Computed values

KBaNiIrO6 (space group C2/m) was studied in r2SCAN, where its bulk modulus equals 100 GPa. AgCuAl2O4 (space group P-6m2) was studied in r2SCAN, where its bulk modulus equals 181 GPa. Within r2SCAN, TiZn2Al (space group P4/mmm) is found to have a bulk modulus of 116 GPa. NiAuAl4 (space group P4/mmm) was studied in r2SCAN, where its bulk modulus equals 118 GPa. Pb2Bi2Te2Se3 (space group P-3m1) was studied in r2SCAN+rVV10, where its bulk modulus equals 36 GPa. NaBa2O (space group Cmme) was studied in r2SCAN+rVV10, where its bulk modulus equals 11 GPa. Within SevenNet-0 (machine-learned potential), Zr2CB (space group Pmma) is found to have a bulk modulus of 181 GPa. Within r2SCAN, delafossite YCuO2 (space group R-3m) is found to have a bulk modulus of 128 GPa. Within r2SCAN, Ir6In5B2 (space group P-62m) is found to have a bulk modulus of 177 GPa. Within r2SCAN, Y3Mg3IrCuAl (space group P-6) is found to have a bulk modulus of 66 GPa. Ta8AlGaGe2 (space group P422) was studied in HSE06, where its bulk modulus equals 211 GPa. Ni3Sn2Se2 (space group R-3m) was studied in r2SCAN, where its bulk modulus equals 77 GPa. Within r2SCAN, Sc2MgZr2 (space group P-3m1) is found to have a bulk modulus of 64 GPa. Within r2SCAN, PrRhIn5 (space group P4/mmm) is found to have a bulk modulus of 75 GPa. Within r2SCAN, K2B4O7 (space group P-1) is found to have a bulk modulus of 48 GPa. Within r2SCAN+rVV10, SrYBi (space group I4/mmm) is found to have a bulk modulus of 39 GPa. Within r2SCAN, IrPtSn2 (space group Pmma) is found to have a bulk modulus of 158 GPa. Within r2SCAN, Ta4C3N (space group Pm-3m) is found to have a bulk modulus of 344 GPa. In experiments on FeS2 (Pa-3), the bulk modulus is 143 GPa (pyrite, from measured single-crystal elastic constants). Within LDA, pyrite FeS2 (space group Pa-3) is found to have a bulk modulus of 197 GPa. C4H6N2O4 (space group P-1) was studied in r2SCAN+rVV10, where its bulk modulus equals 21 GPa. mercury polonide (space group Fm-3m) was studied in r2SCAN+rVV10, where its bulk modulus equals 54 GPa. filled skutterudite YbCo4P12 was studied in r2SCAN, where its bulk modulus equals 149 GPa. Within MACE-MPA-0 (machine-learned potential), WOs2Ga (space group P4/mmm) is found to have a bulk modulus of 320 GPa. Ra2CuO2Cl (space group R-3m) was studied in r2SCAN+rVV10, where its bulk modulus equals 46 GPa.